First-principles data

| Crystal | Symmetry | Functional | Result |
|---|---|---|---|
| RhLaBa₂ | R3m | r²SCAN | ε2^inter(0.5 eV) 48; ε2^inter(0.75 eV) 32; ε2^inter(1 eV) 22; ε2^inter(1.25 eV) 18; ε2^inter(1.5 eV) 15; ε2^inter(2 eV) 12 |
| Zn₄Y₃Si₂ | C2/m | r²SCAN | ε2^inter(3 eV) 12; ε2^inter(5 eV) 9.6 |
| Al₅TaTi₄ | P4/mmm | r²SCAN | ε2^inter(0.5 eV) 63; ε2^inter(0.75 eV) 33; ε2^inter(1 eV) 24; ε2^inter(1.25 eV) 23; ε2^inter(1.5 eV) 20; ε2^inter(2 eV) 17 |
| Sn₉YCa₂ | P4/mmm | r²SCAN | ε2^inter(0.5 eV) 128; ε2^inter(0.75 eV) 110; ε2^inter(1 eV) 80; ε2^inter(1.25 eV) 51; ε2^inter(1.5 eV) 40; ε2^inter(2 eV) 21 |
| NaCl-type neptunium monotelluride | - | r2SCAN+rVV10 | ε2^inter(3 eV) 3.9; ε2^inter(5 eV) 7.5 |
| InZn₂SrGe | I4mm | r²SCAN | ε2^inter(0.5 eV) 21; ε2^inter(0.75 eV) 16; ε2^inter(1 eV) 11; ε2^inter(1.25 eV) 15; ε2^inter(1.5 eV) 22; ε2^inter(2 eV) 21 |
| Ag₃Mg₆Sr₂ | P6̄2m | r²SCAN | ε2^inter(0.5 eV) 77; ε2^inter(0.75 eV) 51; ε2^inter(1 eV) 36; ε2^inter(1.25 eV) 19; ε2^inter(1.5 eV) 14; ε2^inter(2 eV) 6.4 |
| Mg7Ag2In | P3m1 | r²SCAN | ε2^inter(0.5 eV) 98; ε2^inter(0.75 eV) 45; ε2^inter(1 eV) 21; ε2^inter(1.25 eV) 13; ε2^inter(1.5 eV) 12; ε2^inter(2 eV) 29 |
| BaRhSn2 | Cmcm | r²SCAN | ε2^inter(0.5 eV) 42; ε2^inter(0.75 eV) 28; ε2^inter(1 eV) 24; ε2^inter(1.25 eV) 15; ε2^inter(1.5 eV) 13; ε2^inter(2 eV) 8.8 |
| AuPtBa₄ | P4/mmm | r²SCAN | ε2^inter(0.5 eV) 40; ε2^inter(0.75 eV) 28; ε2^inter(1 eV) 32; ε2^inter(1.25 eV) 22; ε2^inter(1.5 eV) 10; ε2^inter(2 eV) 3.8 |
| Al₂Au₃ | Pnma | r²SCAN | ε2^inter(0.5 eV) 139; ε2^inter(0.75 eV) 72; ε2^inter(1 eV) 53; ε2^inter(1.25 eV) 46; ε2^inter(1.5 eV) 35; ε2^inter(2 eV) 22 |
| GaAg₂La₃ | P4/mmm | r²SCAN | ε2^inter(3 eV) 9.3; ε2^inter(5 eV) 6.2 |
| YLa₂ | R3̄m | r²SCAN | ε2^inter(0.5 eV) 82; ε2^inter(0.75 eV) 59; ε2^inter(1 eV) 47; ε2^inter(1.25 eV) 40; ε2^inter(1.5 eV) 35; ε2^inter(2 eV) 22 |
| SnMgSb | P2₁/m | r2SCAN+rVV10 | ε2^inter(3 eV) 23; ε2^inter(5 eV) 7.4 |
| Cu₃MgSc₂ | P3̄m1 | r²SCAN | ε2^inter(3 eV) 8.9; ε2^inter(5 eV) 9.1 |
| Sn₃IrNb₁₂ | Pmmm | r²SCAN | ε2^inter(3 eV) 17; ε2^inter(5 eV) 10 |
| Ga₂InRh | Cmcm | r²SCAN | ε2^inter(3 eV) 21; ε2^inter(5 eV) 9.6 |
| NbZr₄Te₄ | I4/m | r²SCAN | ε2^inter(0.5 eV) 52; ε2^inter(0.75 eV) 37; ε2^inter(1 eV) 29; ε2^inter(1.25 eV) 25; ε2^inter(1.5 eV) 24; ε2^inter(2 eV) 13 |
| Pd₁₂La₄P | I4mm | r²SCAN | ε2^inter(0.5 eV) 49; ε2^inter(0.75 eV) 17; ε2^inter(1 eV) 17; ε2^inter(1.25 eV) 22; ε2^inter(1.5 eV) 19; ε2^inter(2 eV) 15 |
| GaNi₄Ca₂Si₃ | P4̄m2 | r²SCAN | ε2^inter(0.5 eV) 88; ε2^inter(0.75 eV) 49; ε2^inter(1 eV) 28; ε2^inter(1.25 eV) 20; ε2^inter(1.5 eV) 15; ε2^inter(2 eV) 11 |
| InMg₅ | Cm | r²SCAN | ε2^inter(3 eV) 3.1; ε2^inter(5 eV) 0.61 |
| Rh₃YB₂ | P6/mmm | r²SCAN | ε2^inter(3 eV) 13; ε2^inter(5 eV) 8.0 |
| Mg4In7Sn | P-1 | r²SCAN | ε2^inter(0.5 eV) 239; ε2^inter(0.75 eV) 146; ε2^inter(1 eV) 85; ε2^inter(1.25 eV) 52; ε2^inter(1.5 eV) 38; ε2^inter(2 eV) 19 |
| Ga₆Ni₆Ca | Immm | r²SCAN | ε2^inter(0.5 eV) 75; ε2^inter(0.75 eV) 44; ε2^inter(1 eV) 40; ε2^inter(1.25 eV) 33; ε2^inter(1.5 eV) 27; ε2^inter(2 eV) 15 |